[DFT-r2SCAN] Zr4Fe4Si7 (I4/mmm): resistivity times mean free path along worst axis = 54.8 ×10⁻¹⁶ Ω m²
[DFT-r2SCAN] SrZn2In (Pmma): resistivity times mean free path along worst axis = 14.6 ×10⁻¹⁶ Ω m²
[DFT-r2SCAN] Yb5Si3O12S (P63/m): resistivity times mean free path along worst axis = 328 ×10⁻¹⁶ Ω m², spin polarisation of current = 86 %
[DFT-r2SCAN] Hf4MoZn3 (P4/mmm): resistivity times mean free path along worst axis = 29.3 ×10⁻¹⁶ Ω m²
[DFT-r2SCAN] V4Fe5Al (P4/mmm): resistivity times mean free path along worst axis = 681 ×10⁻¹⁶ Ω m²
[DFT-r2SCAN] La2NiRh (Amm2): resistivity times mean free path along worst axis = 21.5 ×10⁻¹⁶ Ω m²
[DFT-r2SCAN] Pd3SnSb2 (P21/m): resistivity times mean free path along worst axis = 23.5 ×10⁻¹⁶ Ω m²
[DFT-r2SCAN] Sc5Ru3 (P4/mmm): resistivity times mean free path along worst axis = 20.3 ×10⁻¹⁶ Ω m²